Simulation summary

As3 Cd3 Cs1 K2 in P6₃/mcm; r²SCAN+rVV10; unit cell volume (Z = 2): 560.7 Å³
Ag1 Fe1 Ni1 O5 Sn1 in Pmn2₁; r²SCAN+U; unit cell volume (18 atoms): 219.6 Å³
Pd1 Se1 in Fm3̄m; DFT (PBE); unit cell volume: 148.0 Å³; number of atoms in the cell: 8
Pb1 Pt1 Th1 in F4̄3m; r2SCAN meta-GGA; unit cell volume (Z = 4): 323.2 Å³; volume per atom: 26.93 Å³
Cl1 La1 O3 Se1 in P2₁/m; MACE-MPA-0+D3(BJ) (machine-learned potential); unit cell volume: 278.6 Å³; number of formula units Z: 2; volume per atom: 23.22 Å³
Cs1 I3 Sn1 in Cmcm; DFT (PBEsol); unit cell volume: 860.9 Å³; number of formula units Z: 4
Al8 Y1 Zr3 in R3m; r2SCAN meta-GGA; unit cell volume (hexagonal axes): 655.6 Å³; number of formula units Z: 3
Cu3 Na1 Se4 Ti1 in P4̄3m; r2SCAN meta-GGA; unit cell volume (9 atoms): 202.2 Å³
Ag2 Al3 Cu3 in C2/m; DFT (PBEsol); unit cell volume (16 atoms): 225.9 Å³
Co1 Ni1 Pd1 in P3m1; EAM (force field); unit cell volume: 37.65 Å³; number of formula units Z: 1
La1 Ni1 Ti2 in P4/mmm; HSE06 hybrid DFT; unit cell volume (Z = 1): 75.30 Å³; volume per atom: 18.82 Å³
Ca2 O1 S5 Ti2 in Fmm2; MACE-MPA-0 (machine-learned potential); unit cell volume: 755.8 Å³; number of atoms in the cell: 40
Al4 La2 Pt1 Zn3 in P4̄m2; r2SCAN meta-GGA; unit cell volume: 198.0 Å³; number of atoms in the cell: 10
Al4 As1 N3 in Cm; MS-B86bl; unit cell volume: 212.1 Å³; number of atoms in the cell: 16
F6 In1 K1 Na1 Rb1 in F4̄3m; DFT (PBEsol); unit cell volume: 642.3 Å³; number of atoms in the cell: 40
Ca1 Cd3 Zn1 in I4mm; BEEF-vdW; unit cell volume (Z = 2): 252.3 Å³; volume per atom: 25.23 Å³
Ba3 Bi4 Zn3 in Cm; r2SCAN meta-GGA; unit cell volume: 679.0 Å³; number of atoms in the cell: 20
Li5 O5 Ta1 in C2/m; r2SCAN meta-GGA; unit cell volume: 213.2 Å³; number of formula units Z: 2
Hf2NS in P63/mmc; SevenNet-0 (machine-learned potential); unit cell volume (8 atoms): 116.9 Å³
Ag2 Cs1 F5 in I4₁md; r²SCAN+rVV10; unit cell volume (Z = 4): 597.4 Å³
Al1 Ga1 In2 P3 Sb1 in Pm; r2SCAN meta-GGA; unit cell volume: 200.7 Å³; number of formula units Z: 1; volume per atom: 25.08 Å³
As2 Ca2 Sr1 in P3̄m1; r2SCAN meta-GGA; unit cell volume: 153.0 Å³; number of formula units Z: 1
Ge1 H1 O5 P1 in Cc; r²SCAN+D4; unit cell volume: 313.0 Å³; number of formula units Z: 4
simple cubic Sn; DFT (PBE); unit cell volume (1 atom): 29.39 Å³